DFT results

trigonal PbScInBr₆ in P312; r2SCAN+rVV10 shifted to the HSE06 gap; direct absorption edge (α = 1 μm⁻¹) 3.37 eV; calculated onset energy in excess of the band gap E_g 0.07 eV; direct absorption edge (α = 10 μm⁻¹) 3.48 eV; linear absorption coefficient (direct transitions, 589 nm) 0.00 per μm; limiting efficiency of a 0.5-micrometre-thick solar cell based on the direct absorption spectrum 1.8 %
cubic LaSb₃ in Pm3̄m; r2SCAN+rVV10; EFG tensor eigenvalue V_zz for La 0.00 ×10²¹ V/m²; EFG tensor eigenvalue V_zz for Sb 29.5 ×10²¹ V/m²; Sb quadrupolar asymmetry parameter η_Q 0.00; modulus of the antimony nuclear quadrupole coupling e²Qq/h 388 MHz; highest-frequency Sb NQR line 116 MHz